Simulation summary

Calculations on the titanium bismuth antimonide Ti₄Bi₃Sb [R3] with r2SCAN yield a volume of the conventional unit cell (hexagonal axes) of 505.8 Å³ and a number of formula units Z of 3. Calculations on HgAlTeI [P3m1] with BEEF-vdW yield a volume of the conventional unit cell (4 atoms) of 175.9 Å³ and a volume per atom of 43.97 Å³. With AM05, we obtain for the Mg-Cd-Cu compound MgCdCu [P4/nmm] a volume of the conventional unit cell of 101.8 Å³ and a number of formula units Z of 2. Calculations on the cesium lanthanum zinc selenide CsLaZnSe₃ [Cmcm] with r2SCAN+rVV10 yield a volume of the conventional unit cell of 772.3 Å³ and a number of atoms in the cell of 24. Calculations on ScBeCF [R3̄m] with rev-vdW-DF2 yield a volume of the conventional unit cell (hexagonal axes, 24 atoms) of 252.0 Å³. Calculations on Ag₃InCl₂F₆ [C2/m] with r2SCAN yield a volume of the conventional unit cell (Z = 2) of 403.2 Å³. With PBE+D3, we obtain for hexagonal Sc₃In a volume of the conventional unit cell (Z = 2) of 178.0 Å³. Calculations on Hf3Ti3AlIn [Pmm2] with PBEsol yield a volume of the conventional unit cell (8 atoms) of 150.8 Å³.